CaLa2FeO6 in C2/m
functional: r2SCAN+U and HSE06
frequency ω of the strongest infrared-active mode: 210 cm⁻¹
intensity of the strongest IR band: 1524 km/mol
total intensity of the IR-active modes: 9543 km/mol
highest polar longitudinal optical phonon frequency: 709 cm⁻¹

BaNi2Sn2O7 in I4/mmm
functional: r2SCAN+U and HSE06
frequency ω of the strongest infrared-active mode: 409 cm⁻¹
intensity of the strongest IR band: 2021 km/mol
total intensity of the IR-active modes: 8376 km/mol
highest polar longitudinal optical phonon frequency: 778 cm⁻¹

K2AlF5·H2O in Cmcm
functional: r²SCAN
frequency ω of the strongest infrared-active mode: 3617 cm⁻¹
intensity of the strongest IR band: 788 km/mol
total intensity of the IR-active modes: 3831 km/mol
highest polar longitudinal optical phonon frequency: 3638 cm⁻¹

NaTbO2 in I41/amd
functional: r²SCAN
frequency ω of the strongest infrared-active mode: 310 cm⁻¹
intensity of the strongest IR band: 1490 km/mol
total intensity of the IR-active modes: 2705 km/mol
highest polar longitudinal optical phonon frequency: 577 cm⁻¹

ZrNF in R-3m
functional: r²SCAN
frequency ω of the strongest infrared-active mode: 536 cm⁻¹
intensity of the strongest IR band: 1813 km/mol
total intensity of the IR-active modes: 3286 km/mol
highest polar longitudinal optical phonon frequency: 742 cm⁻¹

BaBiGaO4 in P21/m
functional: r²SCAN
frequency ω of the strongest infrared-active mode: 550 cm⁻¹
intensity of the strongest IR band: 810 km/mol
total intensity of the IR-active modes: 4035 km/mol
highest polar longitudinal optical phonon frequency: 715 cm⁻¹

GeB3 in Imma
functional: r²SCAN
frequency ω of the strongest infrared-active mode: 901 cm⁻¹
intensity of the strongest IR band: 220 km/mol
total intensity of the IR-active modes: 537 km/mol
highest polar longitudinal optical phonon frequency: 1050 cm⁻¹

HfSnO4 in I41md
functional: r²SCAN
frequency ω of the strongest infrared-active mode: 375 cm⁻¹
intensity of the strongest IR band: 1961 km/mol
total intensity of the IR-active modes: 6051 km/mol
highest polar longitudinal optical phonon frequency: 733 cm⁻¹